{"formula": "TaAgNiCu", "sg": "I4̄m2, tetragonal", "xc": "r²SCAN-L", "unit cell volume (8 atoms) [Å³]": 115.1}
{"formula": "TaTi₂C₂Si", "sg": "P3m1, trigonal", "xc": "r2SCAN", "unit cell volume (Z = 2) [Å³]": 147.6, "volume per atom [Å³]": 12.30}
{"formula": "CaCeBi₂O₆", "sg": "Pm, monoclinic", "xc": "r2SCAN", "unit cell volume (20 atoms) [Å³]": 354.6}
{"formula": "Sc₂O₃", "sg": "R3̄c, rhombohedral", "xc": "PBE", "unit cell volume (hexagonal axes) [Å³]": 356.6, "number of atoms in the cell": 30, "volume per atom [Å³]": 11.89}
{"formula": "BN", "sg": "P6̄m2, hexagonal", "xc": "LDA", "unit cell volume (Z = 2) [Å³]": 34.27, "volume per atom [Å³]": 8.567}
{"formula": "SrN₃Cl", "sg": "P2₁/m, monoclinic", "xc": "PBEsol", "unit cell volume (10 atoms) [Å³]": 164.9}
{"formula": "SrMg5Pd2", "sg": "Immm", "xc": "SevenNet-0 (machine-learned potential)", "unit cell volume (16 atoms) [Å³]": 369.6}
{"formula": "spinel ZnAl₂S₄", "xc": "WC", "unit cell volume [Å³]": 994.7, "number of atoms in the cell": 56, "volume per atom [Å³]": 17.76}